With r2SCAN, we obtain for Y2SnGe2 in Cmmm an ε2 at 0.5 eV excluding the intraband (Drude) term of 59, an ε2 at 0.75 eV excluding the intraband (Drude) term of 32, an ε2 at 1 eV excluding the intraband (Drude) term of 28, an ε2 at 1.25 eV excluding the intraband (Drude) term of 26, an ε2 at 1.5 eV excluding the intraband (Drude) term of 25 and an ε2 at 2 eV excluding the intraband (Drude) term of 21.
Calculations on Al5P2As3 in I-4m2 (-2% isotropic strain within the (110) plane) with PBEsol (remark: doubtful) yield an ε(0) of 11.0.